Simulation summary

When MnTl12 in Im-3 is calculated with SevenNet-l3i5 (machine-learned potential), the cell volume V (26 atoms) is 794.8 Å³.
We ran revPBE on O'3-sodium nickel oxide in C2/m and found that its cell volume V (8 atoms) is 84.88 Å³ and its volume per atom is 10.61 Å³.
We ran r2SCAN on the lanthanum magnesium zinc nitride La2MgZnN in P4/mmm and found that its cell volume V is 113.6 Å³, its number of formula units Z is 1 and its volume per atom is 22.71 Å³.
We ran r2SCAN on the magnesium hafnium nitride MgHfN2 in I4_1/amd and found that its cell volume V (16 atoms) is 177.0 Å³ and its volume per atom is 11.06 Å³.
When 2H-tungsten sulfoselenide is calculated with r2SCAN, the cell volume V (6 atoms) is 121.7 Å³.
We ran CHGNet 0.3.0 (machine-learned potential) on Mn2SiGe in P21 and found that its cell volume V is 98.59 Å³ and its number of formula units Z is 2.
We ran r2SCAN+rVV10 on C10H11Cl2N3Pd in P-1 and found that its cell volume V is 585.4 Å³ and its number of atoms in the cell is 54.
When the In-La-Pd compound InLaPd2 in R-3m is calculated with PET-MAD-S 1.6 (machine-learned potential), the cell volume V (hexagonal axes) is 266.1 Å³ and the number of formula units Z is 3.
We ran rev-vdW-DF2 on ScBiSeTe2 in R-3m and found that its cell volume V (hexagonal axes, Z = 6) is 902.0 Å³.
We ran r2SCAN on the tantalum vanadium silicide TaVSi in P4/nmm and found that its cell volume V is 87.06 Å³ and its number of formula units Z is 2.
We ran PET-OMat-S (machine-learned potential) on RbMoSeO6 in P312 and found that its cell volume V (Z = 1) is 147.9 Å³ and its volume per atom is 16.43 Å³.
We ran PBEsol on TiVGe2Si2 in F222 and found that its cell volume V (24 atoms) is 334.6 Å³.
When Sn3SSe5 in P3m1 is calculated with rev-vdW-DF2, the cell volume V (9 atoms) is 231.7 Å³.
When the barium silver oxide BaAgO2 in P4/mmm is calculated with r2SCAN, the cell volume V is 147.4 Å³ and the number of atoms in the cell is 8.
We ran PBE on the potassium sodium silver selenide K2Na5AgSe4 in Cm and found that its cell volume V (Z = 2) is 656.8 Å³ and its volume per atom is 27.37 Å³.
When AuPS2 in Pm is calculated with PET-OMAD-S+D3(BJ) (machine-learned potential), the cell volume V (4 atoms) is 78.96 Å³ and the volume per atom is 19.74 Å³.
When the Y-In-Cu compound YInCu in I4mm is calculated with PBEsol, the cell volume V is 122.2 Å³, the number of formula units Z is 2 and the volume per atom is 20.37 Å³.
We ran r2SCAN on BeP2 in C2/c and found that its cell volume V (48 atoms) is 758.9 Å³ and its volume per atom is 15.81 Å³.
When the cesium lithium chloride CsLiCl2 in P4/nmm is calculated with r2SCAN+rVV10, the cell volume V is 221.3 Å³ and the number of formula units Z is 2.
When the lanthanum platinum silicide La2PtSi2 in Cm is calculated with r2SCAN, the cell volume V (Z = 4) is 476.6 Å³.
When NbV2RuN4 in P3m1 is calculated with r2SCAN, the cell volume V is 75.80 Å³ and the number of formula units Z is 1.
When MgAg2SiTe4 in I-42m is calculated with PET-OMat-S+D3(BJ) (machine-learned potential), the cell volume V (Z = 2) is 488.2 Å³.
When HfAuF6 in Fm-3m is calculated with PBEsol, the cell volume V is 615.0 Å³ and the number of formula units Z is 4.
When hafnium molybdate (HfMo2O8) in P-3m1 is calculated with vdW-DF2, the cell volume V is 189.1 Å³ and the number of atoms in the cell is 11.